Calculated properties

TiSnS4 (I-4) was studied in DFT (PBEsol) (remark: doubtful: two programs disagree under PBEsol), where its lattice thermal conductivity across the c axis at 300 K equals 0.830 W/(m K).